Formula; Space group; System; Theory; Midgap formation energy [eV]
Bi3InS6; R3m; Bi vacancy, site 3a at 0 0 0, in the growth that favours it most; r²SCAN+rVV10 with HSE06 band edges; 1.03